SevenNet-l3i5 (machine-learned potential) predicts that trigonal Pb₄HgSnTe₆ (space group P-3m1) has a cell volume (12 atoms) of 407.6 Å³.

r2SCAN predicts that tetragonal Pd₇InS₂ (space group I4/mmm) has a unit-cell volume (20 atoms) of 318.4 Å³.

AM05 gives diamond-cubic Sn a cell volume of 282.7 Å³ and a number of atoms in the cell of 8.

MACE-MPA-0 (machine-learned potential) predicts that cubic UNi₄Sn (space group F-43m) has a cell volume V of 351.6 Å³, a number of formula units Z of 4 and a volume per atom of 14.65 Å³.